Simulation summary

Sc₂CoAl (P4/mmm) by PBEsol => cell volume 67.49 Å³, number of atoms in the cell 4
Na₂CuBe₃As₃ (Imm2) by r²SCAN+rVV10 => cell volume (Z = 2) 290.3 Å³
4Hb-tantalum disulphide (P6₃/mmc) by r²SCAN+D3(BJ) => cell volume (12 atoms) 229.7 Å³
TlHgI (P4/nmm) by r²SCAN+rVV10 => cell volume (Z = 2) 207.8 Å³, volume per atom 34.64 Å³
Mg₈Ag₂In (Imm2) by r²SCAN+D3(BJ) => cell volume (22 atoms) 452.4 Å³
HfPtSi (Pnma) by PBEsol => cell volume 189.0 Å³, number of formula units Z 4
AlSi₁₀C₁₂P (P3) by r²SCAN => cell volume (Z = 1) 248.6 Å³
TaVMoS₆ (P3m1) by rVV10 => cell volume (Z = 1) 168.5 Å³
MnRu₂Ga₂Ge (P4mm) by r²SCAN => cell volume (Z = 1) 83.40 Å³
RhSn2 (Fm-3m) by PET-MAD-S 1.6 (machine-learned potential) => cell volume (12 atoms) 253.8 Å³
FeAuSb4 (P2/m) by PBEsol => cell volume 134.6 Å³, number of formula units Z 1, volume per atom 22.43 Å³
C₄H₆Cl₁₀Si₄ (P-1) by LDA => cell volume 385.5 Å³, number of atoms in the cell 24
NbP (niobium monophosphide) (I4₁md) by PBEsol => cell volume (8 atoms) 124.4 Å³
MnCu3 (P63/mmc) by r²SCAN => cell volume 97.36 Å³, number of formula units Z 2
Ta (Im-3m) by r²SCAN => cell volume 36.10 Å³, number of atoms in the cell 2
Ba₂PtAs₂ (C2/m) by r²SCAN+rVV10 => cell volume (20 atoms) 570.4 Å³, volume per atom 28.52 Å³